Computed values

Calculations on MoP in I4_1md with MACE-MPA-0 (machine-learned potential) yield a volume of the unit cell of 110.6 Å³ and a number of formula units Z of 4. Calculations on N2TaV in P-6 with LDA yield a unit cell volume of 121.8 Å³, a number of formula units Z of 3 and a volume per atom of 10.15 Å³. With SevenNet-0 (machine-learned potential), we obtain for Si7Sn in P-4m2 a conventional cell volume (8 atoms) of 174.0 Å³. Calculations on Ag3Pt in Pm-3m with PET-OMAD-S (machine-learned potential) yield a volume of the unit cell of 64.27 Å³, a number of formula units Z of 1 and a volume per atom of 16.07 Å³.